Calculated properties

We ran r2SCAN on tetragonal Hg₂STe (space group I-42d) and found that its cell volume per atom is 30.5 Å3/atom. We ran PBEsol on rhombohedral Cs₄LiI₅ (space group R-3m) and found that its cell volume per atom is 48.7 Å3/atom.